* MgSeO$_{3}$ (magnesium selenite) (space group Pnma), oxygen vacancy, crystallographic site 8d, x/a = 0.18, y/b = 0.08, z/c = 0.36: r²SCAN with HSE06 band edges (remark: further charges may be stable) (+/2+) CTL above the VBM 1.33 eV, (+/2+) CTL below the CBM 4.29 eV, (0/+) CTL above the VBM 1.99 eV, (0/+) CTL below the CBM 3.62 eV
* Zr3O3N2 (space group Cmcm), Nb on Zr's site, site 8f at 0 0.14 0.56: HSE06 (0/+) CTL above the VBM 3.19 eV, (0/+) CTL below the CBM 0.89 eV, (-/0) CTL above the VBM 3.47 eV, (-/0) CTL below the CBM 0.61 eV
* wurtzite aluminum nitride (space group P6$_{3}$mc), gallium on the aluminum site complexed with a nitrogen interstitial: r2SCAN (2+/3+) CTL above the VBM -0.35 eV, (+/2+) CTL above the VBM 0.12 eV, (0/+) CTL above the VBM 1.76 eV, (-/0) CTL above the VBM 2.12 eV, (3-/-) CTL above the VBM 4.37 eV
* BaTe4O9 (space group C2/c), Ba vacancy: r²SCAN with HSE06 band edges (remark: further charges may be stable) (2-/0) CTL above the VBM 1.10 eV, (2-/0) CTL below the CBM 3.20 eV
* zinc-blende GeSi (space group F-43m), Ga on Si's site: r²SCAN with HSE06 band edges (-/0) CTL above the VBM 0.03 eV, (-/0) CTL below the CBM 1.07 eV
* alpha-quartz silica (space group P3$_{2}$21), sulfur on the oxygen site complexed with the oxygen vacancy: r2SCAN (-/0) CTL above the VBM 6.60 eV
* ordered Hf$_{0.25}$Zr$_{0.75}$O$_{2}$ (space group P1), hafnium vacancy: r²SCAN with HSE06 band edges (remark: further charges may be stable) (+/2+) CTL above the VBM 0.55 eV, (+/2+) CTL below the CBM 4.99 eV, (0/+) CTL above the VBM 0.96 eV, (0/+) CTL below the CBM 4.58 eV, (-/0) CTL above the VBM 1.54 eV, (-/0) CTL below the CBM 4.00 eV
* monoclinic hafnium oxide (space group P2$_{1}$/c), aluminum on the hafnium site complexed with strontium on the hafnium site: HSE06 (remark: the host may rearrange around Al_Hf–Sr_Hf(0); the host may rearrange around Al_Hf–Sr_Hf(-1)) (-/0) CTL above the VBM 0.63 eV, (-/0) CTL below the CBM 5.05 eV
* wurtzite zinc oxide (space group P6$_{3}$mc), lithium on the zinc site complexed with nitrogen on the oxygen site: PBE0 (remark: the host may rearrange around Li_Zn–N_O(+4); the host may rearrange around Li_Zn–N_O(+2)) (2+/4+) CTL above the VBM 0.78 eV
* ordered GeTe$_{0.5}$Se$_{0.5}$ (space group R3m), tellurium vacancy: r²SCAN+rVV10 with HSE06 band edges (-/0) CTL above the VBM 0.01 eV, (-/0) CTL below the CBM 0.44 eV, (2-/-) CTL above the VBM 0.04 eV, (2-/-) CTL below the CBM 0.41 eV
* CuGeLa$_{3}$S$_{7}$ (space group P6$_{3}$), hydrogen in an interstitial position: r²SCAN with HSE06 band edges (-/+) CTL above the VBM 1.50 eV, (-/+) CTL below the CBM 1.21 eV
* Ag$_{2}$GeSe$_{4}$Zn (space group I$\bar{4}$), strontium on the silver site, Wyck. 2c, x/a = 0, y/b = 0.5, z/c = 0.25: HSE06 (0/+) CTL above the VBM 1.25 eV, (0/+) CTL below the CBM 0.01 eV
* Cd4BeS5 (space group I-4), Al on Be's site: HSE06 (0/+) CTL above the VBM 2.56 eV, (0/+) CTL below the CBM 0.03 eV
* As$_{2}$SrZn$_{2}$ (space group P$\bar{3}$m1), zinc antisite on the arsenic site: r²SCAN with HSE06 band edges (+/2+) CTL above the VBM 0.03 eV, (+/2+) CTL below the CBM 1.12 eV, (0/+) CTL above the VBM 0.39 eV, (0/+) CTL below the CBM 0.76 eV, (-/0) CTL above the VBM 0.60 eV, (-/0) CTL below the CBM 0.54 eV
* cubic boron arsenide (space group F$\bar{4}$3m), hydrogen in an interstitial position: r2SCAN (0/+) CTL above the VBM 0.33 eV, (-/0) CTL above the VBM 0.76 eV
* SSe$_{2}$ (space group C2), nitrogen on the sulfur site: r²SCAN+rVV10 with HSE06 band edges (0/+) CTL above the VBM 0.28 eV, (0/+) CTL below the CBM 1.76 eV, (-/0) CTL above the VBM 0.82 eV, (-/0) CTL below the CBM 1.22 eV
* o'-P2O5 (space group Pnma), N on O's site, site 4c at 0.23 0.25 0.01: DD-RSH-CAM (-/0) CTL above the VBM 3.75 eV, (-/0) CTL below the CBM 6.48 eV
* amorphous Al$_{40}$O$_{60}$, electrons trapped by the film itself, mean value for the sites sampled: HSE06 (remark: this method failed its lab check; a learned potential made the glass) (2-/-) CTL above the VBM 4.94 eV, (2-/-) CTL below the CBM 0.52 eV, (2-/0) CTL above the VBM 5.35 eV, (2-/0) CTL below the CBM 0.11 eV
* amorphous Zr$_{18.18}$Al$_{18.18}$O$_{63.64}$, oxygen interstitial, mean value for the sites sampled: r2SCAN (remark: the same calculation in HSE06 failed its lab check; a learned potential made the glass) (0/+) CTL above the VBM 0.16 eV, (-/0) CTL above the VBM 1.29 eV, (2-/-) CTL above the VBM 1.10 eV, (2-/0) CTL above the VBM 1.19 eV
* ordered Mg$_{0.125}$Zn$_{0.875}$O (space group P3m1), cerium on the zinc site, Wyckoff site 1b, x = 1/3, y = 2/3, z = 0.5: r²SCAN with HSE06 band edges (remark: further charges may be stable) (+/2+) CTL above the VBM 1.71 eV, (+/2+) CTL below the CBM 1.10 eV
* GeMgSr (space group Pnma), magnesium vacancy: r²SCAN with HSE06 band edges (-/0) CTL above the VBM 0.01 eV, (-/0) CTL below the CBM 0.38 eV, (2-/-) CTL above the VBM 0.03 eV, (2-/-) CTL below the CBM 0.36 eV
* hexagonal lanthanum oxide (space group P$\bar{3}$m1), strontium on the lanthanum site complexed with yttrium on the lanthanum site: PBE0 (remark: the host may rearrange around Sr_La–Y_La(+1)) (0/+) CTL above the VBM 0.85 eV
* pseudowollastonite (calcium metasilicate) (space group C2/c), chlorine on the oxygen site, crystallographic site 8f, atomic coordinates (0.15, 0.15, 0.19): DD-RSH-CAM (-/+) CTL above the VBM 6.46 eV, (-/+) CTL below the CBM 2.47 eV
* AgLaSSe$_{2}$Sr (space group Cmcm), yttrium on the strontium site: HSE06 (0/+) CTL above the VBM 2.26 eV, (0/+) CTL below the CBM 0.05 eV
* Ag$_{2}$W$_{2}$O$_{7}$ (silver ditungstate) (space group P$\bar{1}$), tungsten interstitial: HSE06 (remark: further charges may be stable) (2+/3+) CTL above the VBM 1.53 eV, (2+/3+) CTL below the CBM 1.33 eV, (+/2+) CTL above the VBM 2.09 eV, (+/2+) CTL below the CBM 0.77 eV, (0/+) CTL above the VBM 2.57 eV, (0/+) CTL below the CBM 0.29 eV
* LaAs$_{2}$ (lanthanum diarsenide) (space group P2$_{1}$/c), carbon on the arsenic site, Wyckoff 4e, x = 0.28, y = 0.62, z = 0.45: r²SCAN+rVV10 with HSE06 band edges (0/+) CTL above the VBM 0.12 eV, (0/+) CTL below the CBM 0.28 eV, (-/0) CTL above the VBM 0.22 eV, (-/0) CTL below the CBM 0.18 eV
* La$_{4}$O$_{8}$Si (space group Pnma), lanthanum vacancy, Wyck. 4c, x/a = 0.22, y/b = 0.25, z/c = 0.03: HSE06 (0/+) CTL above the VBM 0.98 eV, (0/+) CTL below the CBM 4.72 eV
* h-BN (space group P63/mmc), S on N's site: r²SCAN+rVV10 with HSE06 band edges (remark: The perfect crystal gains by a distortion that a defect or a carrier set off in another calculation, so it is probably unstable at 0 K, and these numbers are for the undistorted form) (0/+) CTL above the VBM 3.93 eV, (0/+) CTL below the CBM 0.94 eV, (-/0) CTL above the VBM 4.60 eV, (-/0) CTL below the CBM 0.27 eV [experiment: BN (cubic, F-43m): defect level below the conduction band 0.32 eV (single crystal, for S, donor, activation energy)]
* CuTe$_{2}$Y (space group P3m1), yttrium interstitial: r²SCAN+rVV10 with HSE06 band edges (remark: further charges may be stable) (2+/3+) CTL above the VBM 0.32 eV, (2+/3+) CTL below the CBM 0.81 eV
* KNdS$_{2}$ (space group R$\bar{3}$m), potassium vacancy: HSE06 (remark: further charges may be stable; 4f levels left out) (-/+) CTL above the VBM 0.57 eV, (-/+) CTL below the CBM 2.55 eV
* Al$_{2}$P$_{4}$Sr$_{3}$ (space group C2/c), aluminum vacancy: HSE06 (+/3+) CTL above the VBM 0.44 eV, (+/3+) CTL below the CBM 1.53 eV, (3-/+) CTL above the VBM 0.94 eV, (3-/+) CTL below the CBM 1.04 eV
* ordered Mg$_{0.75}$Hg$_{0.25}$Te (space group P$\bar{4}$3m), magnesium interstitial: HSE06 (remark: further charges may be stable) (+/2+) CTL above the VBM 1.89 eV, (+/2+) CTL below the CBM 0.10 eV, (0/+) CTL above the VBM 1.96 eV, (0/+) CTL below the CBM 0.03 eV